## TiCu₅Ga₂ (space group P4/mmm, No. 123)
DFT (r2SCAN) results
unit-cell volume (8 atoms): 102.4 Å³

## Zr₂NbRh (space group P4/mmm, No. 123)
DFT (r2SCAN) results
unit cell volume: 75.61 Å³
number of formula units Z: 1
volume per atom: 18.90 Å³

## TaAg₆Sb (space group P4/mmm, No. 123)
DFT (PBEsol) results
unit cell volume (8 atoms): 142.4 Å³

## CoNiIn₂ (space group P4/mmm, No. 123)
DFT (LDA) results
unit-cell volume: 57.47 Å³
number of atoms in the cell: 4
volume per atom: 14.37 Å³

## MgBe2S3 (space group Cc)
DFT (r2SCAN) results
conventional cell volume: 405.0 Å³
number of formula units Z: 4

## Sr₂NiUO₆ (space group R3̄, No. 148)
r2SCAN+U results
unit cell volume (hexagonal axes, Z = 3): 408.9 Å³

## Hg2GeSiP4 (space group I-4)
DFT (r2SCAN) results
volume of the unit cell: 348.2 Å³
number of formula units Z: 2

## TiTa₈ (space group I4/mmm, No. 139)
DFT (r2SCAN) results
volume of the unit cell: 322.6 Å³
number of formula units Z: 2
volume per atom: 17.92 Å³

## In2GaN3 (space group P-3m1)
DFT (r2SCAN) results
conventional cell volume (Z = 1): 69.53 Å³

## Nb₃NiAl₃Ge₂ (space group P6̄2m, No. 189)
DFT (r2SCAN) results
volume of the unit cell: 136.4 Å³
number of atoms in the cell: 9
volume per atom: 15.16 Å³

## K2SrO2 (space group Pbcn)
r2SCAN+rVV10 results
volume of the conventional unit cell: 426.4 Å³
number of formula units Z: 4

## ReSTe (space group F4̄3m, No. 216)
PET-MAD-S 1.6 (machine-learned potential) results
unit-cell volume: 1023 Å³
number of atoms in the cell: 48

## Ca₄Zr₃W₄C₈ (space group C2/m, No. 12)
DFT (r2SCAN) results
cell volume V (Z = 2): 597.7 Å³
volume per atom: 15.73 Å³

## K₂TlCl₃ (space group Immm, No. 71)
r2SCAN+SOC results
unit cell volume: 381.8 Å³
number of formula units Z: 2

## BaMg₂AuZn (space group I4mm, No. 107)
DFT (PBEsol) results
unit cell volume (10 atoms): 247.2 Å³

## FrAl(SO₄)₂ (space group P3̄, No. 147)
DFT (r2SCAN) results
unit cell volume: 181.0 Å³
number of formula units Z: 1

## CrMoN₂ (space group R3̄m, No. 166)
PET-OMat-S (machine-learned potential) results
remark: not the ground state
unit cell volume (hexagonal axes, Z = 3): 113.1 Å³

## WSb2O6 (space group P42/mnm)
DFT (r2SCAN) results
conventional cell volume (18 atoms): 269.8 Å³

## Nb₂Ge (space group P4/nmm, No. 129)
rev-vdW-DF2 results
volume of the conventional unit cell (6 atoms): 102.7 Å³

## AlMo(BO₃)₂ (space group R3̄, No. 148)
r2SCAN+U results
cell volume V (hexagonal axes, Z = 3): 269.7 Å³

## Hf₄Cr₂CN (space group P3̄m1, No. 164)
PET-OMat-S (machine-learned potential) results
unit-cell volume (8 atoms): 125.2 Å³
volume per atom: 15.65 Å³

## ScCuSn (space group P6₃mc, No. 186)
PET-OMAD-S (machine-learned potential) results
unit cell volume (Z = 2): 111.0 Å³
volume per atom: 18.49 Å³

## TiNb₃In₂C₂ (space group P3m1, No. 156)
DFT (r2SCAN) results
conventional cell volume (8 atoms): 124.6 Å³

## Pd5AgTe (space group P4/mmm)
GAM results
unit cell volume (7 atoms): 128.3 Å³